DFT results

Compound & Symmetry & System & Theory & Surface ionization potential [eV] \\
\hline
HgZn3SSe3 & Cm & (010) surface, 6.0 Å film & EV93 & 5.33 \\